Simulation summary

Li6AlCrO4F4 in P2/m | harmonic phonons (r2SCAN+U, with PBEsol+U's Born charges) | r2SCAN+U top-to-bottom frequency ratio of the first phonon gap (1 if gapless) 1 | zero-point energy (r2SCAN+U) 70.7 meV/atom | lattice vibrational entropy at 298 K from r²SCAN+U harmonic phonons 242 J/(mol K) | vibrational heat capacity C<sub>v</sub> at 298 K from r2SCAN+U harmonic phonons 301 J/(mol K)
Li5VO2F4 in P-3m1 | harmonic phonons (r2SCAN+U, with PBEsol+U's Born charges) | r2SCAN+U top-to-bottom frequency ratio of the first phonon gap (1 if gapless) 1 | zero-point energy (r2SCAN+U) 63.8 meV/atom | lattice vibrational entropy at 298 K from r²SCAN+U harmonic phonons 204 J/(mol K) | vibrational heat capacity C<sub>v</sub> at 298 K from r2SCAN+U harmonic phonons 236 J/(mol K)
Co<sub>2</sub>BaO<sub>3</sub> in Imm2 | harmonic phonons (r2SCAN+U, with PBE+U's Born charges) | r2SCAN+U top-to-bottom frequency ratio of the first phonon gap (1 if gapless) 1 | zero-point energy (r2SCAN+U) 49.2 meV/atom | lattice vibrational entropy at 298 K from r²SCAN+U harmonic phonons 150.0 J/(mol K) | vibrational heat capacity C<sub>v</sub> at 298 K from r2SCAN+U harmonic phonons 127.8 J/(mol K)
KMnO2 in C2/m | harmonic phonons (r2SCAN+U+rVV10, with PBE+U's Born charges) | r2SCAN+U top-to-bottom frequency ratio of the first phonon gap (1 if gapless) 1.02 | zero-point energy (r2SCAN+U) 58.1 meV/atom | lattice vibrational entropy at 298 K from r²SCAN+U harmonic phonons 86.8 J/(mol K) | vibrational heat capacity C<sub>v</sub> at 298 K from r2SCAN+U harmonic phonons 80.8 J/(mol K)
VLiPO<sub>4</sub> in P4<sub>1</sub>22 | harmonic phonons (r2SCAN+U, with PBEsol+U's Born charges) | r2SCAN+U top-to-bottom frequency ratio of the first phonon gap (1 if gapless) 1.04 | zero-point energy (r2SCAN+U) 89.2 meV/atom | lattice vibrational entropy at 298 K from r²SCAN+U harmonic phonons 95.2 J/(mol K) | vibrational heat capacity C<sub>v</sub> at 298 K from r2SCAN+U harmonic phonons 115.5 J/(mol K)
WLi<sub>3</sub>O<sub>4</sub> in P-1 | r2SCAN+U, harmonic | r2SCAN+U top-to-bottom frequency ratio of the first phonon gap (1 if gapless) 1 | zero-point energy (r2SCAN+U) 72.0 meV/atom | lattice vibrational entropy at 298 K from r²SCAN+U harmonic phonons 129.6 J/(mol K)
Mn<sub>2</sub>O<sub>5</sub>S in I4<sub>1</sub>/amd | harmonic phonons (r2SCAN+U, with PBEsol+U's Born charges) | r2SCAN+U top-to-bottom frequency ratio of the first phonon gap (1 if gapless) 1.12 | zero-point energy (r2SCAN+U) 78.9 meV/atom | lattice vibrational entropy at 298 K from r²SCAN+U harmonic phonons 168.0 J/(mol K) | vibrational heat capacity C<sub>v</sub> at 298 K from r2SCAN+U harmonic phonons 141.6 J/(mol K)
rhombohedral FeF<sub>3</sub> | harmonic phonons (r2SCAN+U, with PBEsol+U's Born charges) | r2SCAN+U top-to-bottom frequency ratio of the first phonon gap (1 if gapless) 1.13 | zero-point energy (r2SCAN+U) 54.7 meV/atom | lattice vibrational entropy at 298 K from r²SCAN+U harmonic phonons 90.4 J/(mol K) | vibrational heat capacity C<sub>v</sub> at 298 K from r2SCAN+U harmonic phonons 82.4 J/(mol K); vs experiment: standard entropy = 98.32 J/(mol K) (298 K), heat capacity = 91 J/(mol K) (D0_12, 298 K)
LiCo2O4 in P2/m, element: Li | harmonic phonons (r2SCAN+U, with PBEsol+U's Born charges) | r2SCAN+U top-to-bottom frequency ratio of the first phonon gap (1 if gapless) 1 | zero-point energy (r2SCAN+U) 80.4 meV/atom | lattice vibrational entropy at 298 K from r²SCAN+U harmonic phonons 95.2 J/(mol K) | vibrational heat capacity C<sub>v</sub> at 298 K from r2SCAN+U harmonic phonons 121.1 J/(mol K) | r2SCAN+U lithium phonon band center 294 cm-1 | ⟨F⟩_Li (r2SCAN+U) 40 N/m
WLi<sub>4</sub>O<sub>5</sub> in I4 | r2SCAN+U, harmonic | r2SCAN+U top-to-bottom frequency ratio of the first phonon gap (1 if gapless) 1.1 | zero-point energy (r2SCAN+U) 73.1 meV/atom | lattice vibrational entropy at 298 K from r²SCAN+U harmonic phonons 162 J/(mol K)
VZrF<sub>6</sub> in Fm-3m | harmonic phonons (r2SCAN+U, with PBE+U's Born charges) | r2SCAN+U top-to-bottom frequency ratio of the first phonon gap (1 if gapless) 1.06 | zero-point energy (r2SCAN+U) 50.9 meV/atom | lattice vibrational entropy at 298 K from r²SCAN+U harmonic phonons 208.8 J/(mol K) | vibrational heat capacity C<sub>v</sub> at 298 K from r2SCAN+U harmonic phonons 167.2 J/(mol K)
hematite (Fe<sub>2</sub>O<sub>3</sub>) | harmonic phonons (r2SCAN+U, with PBEsol+U's Born charges) | r2SCAN+U top-to-bottom frequency ratio of the first phonon gap (1 if gapless) 1 | zero-point energy (r2SCAN+U) 67.5 meV/atom | lattice vibrational entropy at 298 K from r²SCAN+U harmonic phonons 85.0 J/(mol K) | vibrational heat capacity C<sub>v</sub> at 298 K from r2SCAN+U harmonic phonons 95.5 J/(mol K); vs experiment: standard entropy = 87.4 J/(mol K) (from free-energy function at 298.15 K), heat capacity = 103.9 J/(mol K) (298.15 K)